When the (10-10) surface of AuTi3N2 (P63/mmc) is calculated with PET-MAD, on structures that it relaxed and DFT didn't (remark: on (10−10), O next to Ti, H to Au and Ti), the dissociation barrier of adsorbed H$_{2}$O (MLIP, on MLIP-relaxed structures) is 0.44 eV, the H$_{2}$O dissociation TS energy from a machine-learning potential on structures it optimized is -0.77 eV and the MLIP energy of adjacent coadsorbed H$_{2}$O fragments (MLIP-relaxed structures) is -3.19 eV.